Within hybrid DFT (HSE06), BaSe2 in No. 194 is found to have a HSE06 Fermi surface complexity factor for electrons of 1.9, an effective mass m* of electrons along the axis of smallest mass from the HSE06 hybrid functional of 0.83 m0, a maximum eigenvalue of the electron effective mass tensor at the HSE06 level of 1.48 m0, a min[E_CB2(k) − E_CB1(k)] for k near the CBM (HSE06) of 0.48 eV, an assured electron complexity factor (HSE06) of 1.9 and an assured electron DOS mass m_de calculated with the HSE06 hybrid functional of 1.82 m0.